When a neutral Cu-site vacancy (V_Cu) (site 1 of 3) in monoclinic TiCu3O4 in P2/m (simulation box of 32 atoms) is calculated with r²SCANh (remark: doubtful: the run may have ended in a false, metastable or unconverged electronic or spin state), the theoretical largest energy gap near the Fermi level is 1.211 eV and the theoretical ε(lowest unoccupied) − ε(highest occupied) is 0.000 eV. When undoped TiCu3O4 (phase not stated) is measured, the optical gap is 2.15 eV (powder, Tauc plot with exponent 1/2, UV-Vis DRS Tauc plot).
We ran r²SCAN on monoclinic GdO2 in C2/m (evaluated at temperature T = 600 K) and found that its lattice contribution to the thermal conductivity along a within one grain of size 100 nm is 4.6 W/mK, its lattice thermal conductivity κ_L of an individual 100 nm crystallite along the b axis is 4.3 W/mK and its intragrain lattice thermal conductivity along c for a grain size of 100 nm is 3.4 W/mK.
We ran r²SCAN on cubic ZnCr2Se2S2 in F-43m and found that its phonon cutoff frequency is 369 cm⁻¹, its phonon band center is 212 cm⁻¹, its θ_D (from mean phonon frequency) is 408 K, its widest phononic band gap is 12 cm⁻¹, its vibrational zero-point energy is 39.5 meV per atom and its specific heat at constant volume at 298 K is 0.405 J/g·K.
We ran r²SCAN on Sc4Se5S in C2/m and found that its magnetic moment is 0.00 μ_B/atom.